Calculated properties

Formula & Symmetry & Functional & Result \\
\hline
SnIn2Ni3 & P6/mmm & r2SCAN meta-GGA & cell volume V (6 atoms) 101.8 Å³; volume per atom 16.97 Å³ \\
LiGdO2 & Pnma & PBE+U & cell volume V (16 atoms) 212.0 Å³ \\